Computed values

RbEuO2 [R-3m, No. 166] was studied in r²SCAN shifted to the HSE06 gap, where its RI (long-wavelength limit) equals 1.83, its ε_inf equals 3.37, its 589 nm refractive index equals 1.87, its birefringence in the long-wavelength limit equals 0.116, its birefringence at a wavelength of 589 nm equals 0.139 and its Abbe number equals 26.

Substitutional Be on the B site (Be_B) in Sr2BN2F [Pnma, No. 62] (in the growth that favours it most) was studied in r²SCAN with HSE06 band edges, where its defect formation energy E^f for a mid-gap Fermi level equals 1.19 eV.

DySI [Pmmn, No. 59] was studied in r²SCAN+rVV10, where its ⟨V_Bader⟩(Dy) equals 16.2 Å³, its ⟨V_Bader⟩(S) equals 32.0 Å³ and its ⟨V_Bader⟩(I) equals 52.9 Å³.

Within r²SCAN+rVV10, Ba2Sn4Bi5 [C2/m, No. 12] is found to have an absorptive part of the interband relative permittivity at 3 eV of 11 and an absorptive part of the interband relative permittivity at 5 eV of 5.2.

Within r²SCAN with spin–orbit coupling, Ni2H [P-3m1, No. 164] is found to have a nickel orbital moment m_orb for S ∥ c of 0.038 μB and an orbital contribution to the Ni magnetic moment with spins oriented along the a axis of 0.035 μB.

Within LDA, a neutral Cu vacancy defect (v_Cu) (site 1 of 2) in MgCu2 [P63/mmc, No. 194] (36-atom cell) is found to have a N(E) within ~0.4 eV of EF of 0.363 states/eV per atom.

Holes in wolframite InTaO4 [P2/c] was studied in HSE06 with spin–orbit coupling, where its Seebeck coefficient at 900 K and a carrier concentration of 1e+18 cm⁻³ equals 878 μV/K, its Seebeck coefficient at 900 K and a carrier concentration of 1e+19 cm⁻³ equals 680 μV/K, its Seebeck coefficient at 900 K and a carrier concentration of 1e+20 cm⁻³ equals 482 μV/K and its Seebeck coefficient at 900 K and a carrier concentration of 1e+21 cm⁻³ equals 287 μV/K.

Within r²SCAN with HSE06 band edges, Na on a diamond(110) substrate (remark: this method failed its lab check) is found to have an Ec − EF at the interface of 3.66 eV and an EF − Ev at the interface of 1.63 eV.

Ge2SnSiO8 [Pmmm, No. 47] was studied in HSE06, where its calculated direct gap Eg,dir equals 3.564 eV.

Within r2SCAN, LaAg3Ti4O12 [Im-3] is found to have an avg. Bader charge (Ag) of 0.93 e, an avg. Bader charge (La) of 2.15 e, an avg. Bader charge (Ti) of 2.34 e and an avg. Bader charge (O) of -1.19 e.

Within HSE06, Mg2TiO4 [P4122] is found to have a calculated maximum gap around the Fermi energy of 5.289 eV and a calculated HOMO-LUMO gap of 5.289 eV.

Within r2SCAN, Na2RhO2F [P-3m1, No. 164] is found to have an electron effective mass mn* (density of states) of 6.7 m_e, a NC (300 K) of 4.3e+20 per cm³, a ΔE to next CB of 0.22 eV, an effective mass of a hole (m*h) of 9.2 m_e, a DOS effective mass m*_DOS (holes) of 19 m_e and a 300 K effective density of valence-band states NV of 2e+21 per cm³.